First-principles data

- Ca3TeO6 [R3], carriers: electrons: full matrix elements in PBEsol, on HSE06's bands electron mobility from full matrix elements 51 cm²/(V s)
- TlSmSe₂ [R-3m], carriers: both: full matrix elements in PBEsol, on HSE06's bands electron mobility from full matrix elements 22 cm²/(V s), hole mobility from full matrix elements 120 cm²/(V s)
- Li₃Zn₂SbO₆ [C2/m], carriers: electrons: full matrix elements in PBEsol, on HSE06's bands electron mobility from full matrix elements 100 cm²/(V s)
- Mg6SbPN2 [P4/mmm], carriers: electrons: full matrix elements in PBEsol, on HSE06's bands electron mobility from full matrix elements 270 cm²/(V s)